Computed values

| Compound | Space group | Method | Remark | Result |
|---|---|---|---|---|
| K2RbErI6 | R3 | PBEsol | - | volume of the unit cell (hexagonal axes) 1424 Å³; number of formula units Z 3 |
| Co4PdRu3 | P-6m2 | MACE-MPA-0 (machine-learned potential) | not the ground state | cell volume V (Z = 1) 101.2 Å³; volume per atom 12.65 Å³ |
| BiCo₂F₉ | P321, #150 | r²SCAN | - | cell volume 160.0 Å³; number of formula units Z 1; volume per atom 13.34 Å³ |
| Cs₄RhO₅ | I4, #79 | r²SCAN | - | unit cell volume (Z = 2) 459.4 Å³ |
| Zn₂SSe | R3m, #160 | PET-OMat-S+D3(BJ) (machine-learned potential) | - | volume of the conventional unit cell (hexagonal axes) 252.3 Å³; number of formula units Z 3 |
| Ra₂CaF₆ | P-3, #147 | r²SCAN | - | volume of the unit cell 157.0 Å³; number of formula units Z 1; volume per atom 17.45 Å³ |
| CdI2-type magnesium iodide | P-3m1, #164 | PBE+D3 | - | volume of the unit cell 100.6 Å³; number of formula units Z 1 |
| Ag2CuAsSe4 | I-4 | HSEsol | - | cell volume (16 atoms) 377.4 Å³ |